Calculated properties

We ran PET-MAD-S 1.6 (machine-learned potential) on orthorhombic K2TeIBr3 (Fmm2, orthorhombic) and found that its unit cell volume (Z = 4) is 1066 Å³.
When rhombohedral NbSCl (R3m, rhombohedral) is calculated with PBE+D3, the unit cell volume (hexagonal axes) is 169.3 Å³ and the number of formula units Z is 3.
When rhombohedral CdGe3S4 (R3m, rhombohedral) is calculated with MACE-MPA-0 (machine-learned potential), the unit cell volume (hexagonal axes, Z = 3) is 535.5 Å³ and the volume per atom is 22.31 Å³.
We ran DFT (r2SCAN) on rhombohedral BaNi3 (R-3m, rhombohedral) and found that its unit cell volume (hexagonal axes) is 230.2 Å³ and its number of formula units Z is 3.
When triclinic C22H12O4 (P-1, triclinic) is calculated with rVV10 (remark: doubtful: the cell isn't fully relaxed), the unit cell volume (76 atoms) is 739.9 Å³.
We ran PET-OMat-S (machine-learned potential) on monoclinic Al5PSb2As2 (Cm, monoclinic) and found that its unit cell volume is 508.1 Å³, its number of formula units Z is 2 and its volume per atom is 25.40 Å³.
We ran DFT (r2SCAN) on tetragonal Mg2AgSn (P4/mmm, tetragonal) and found that its unit cell volume is 81.68 Å³ and its number of formula units Z is 1.
We ran DFT (r2SCAN) on orthorhombic Zr4PtC2 (Cmcm, orthorhombic) and found that its unit cell volume (Z = 4) is 461.2 Å³.
When orthorhombic Be2Al3As3Te2 (Imm2, orthorhombic) is calculated with DFT (r2SCAN), the unit cell volume (Z = 2) is 456.2 Å³.
When trigonal Pt2In3 (P-3m1, trigonal) is calculated with DFT (r2SCAN), the unit cell volume is 100.5 Å³ and the number of atoms in the cell is 5.
We ran DFT (r2SCAN) on zircon-type ErPO4 and found that its unit cell volume (24 atoms) is 278.6 Å³.
We ran r2SCAN+rVV10 on rhombohedral AgIO3 (R3c, rhombohedral) and found that its unit cell volume (hexagonal axes, Z = 6) is 453.0 Å³.